compound & symmetry & case & measured & method & result \\
\hline
BaAl$_{2}$Si$_{3}$O$_{4}$N$_{4}$ & Cmc2$_{1}$, No. 36 & (110) facet, Ba-terminated, with N beneath, from the bulk band edges & - & r2SCAN meta-GGA & surface electron affinity 0.81 eV \\
double perovskite Ca$_{3}$WO$_{6}$ & - & - & formation enthalpy = -2930.5 kJ/mol (298 K) & vdW-DF2 & formation energy -3.21 eV/atom \\
Cu$_{11}$Ga$_{3}$ & Amm2, No. 38 & - & - & r2SCAN meta-GGA & interband ε2 (3 eV) 7.5; interband ε2 (5 eV) 7.2 \\
C11H14O5 & P21 & - & - & r²SCAN+rVV10 shifted to the HSE06 gap & onset of direct absorption at 1 per μm 4.67 eV; calculated onset above band gap 0.00 eV; onset of direct absorption at 10 per μm 4.98 eV; direct absorption at 589 nm 0.00 per μm; efficiency of an ideal solar cell 0.5 μm thick by direct absorption 0.0 % \\